DFT results

1. C5H10N2Se2 [C2/c], constrained to the C5H10N2S2 lattice: HSE06+D3 mean distance to the nearest neighbour 1.219 Å, mean distance from the Se site to its 2 nearest neighbours 1.996 Å
2. Mg4Sc5Al [P4/mmm], (1 1 0) surface, film thickness 9.9 Å: r2SCAN mean distance to the nearest neighbour 3.028 Å, distance between the film's outermost nuclei 7.914 Å, shortest distance between two atoms 2.910 Å
3. Sr2AgAl [P21/m], (010) surface, 4.7 Å film: r2SCAN mean distance to the nearest neighbour 2.889 Å, distance between the film's outermost nuclei 2.463 Å, shortest distance between two atoms 2.464 Å
4. Ti3V2C3N2 [I4/mmm], constrained to the Hf3V2C3N2 lattice: r2SCAN mean distance to the nearest neighbour 2.146 Å, mean distance from the Ti site to its 6 nearest neighbours 2.230 Å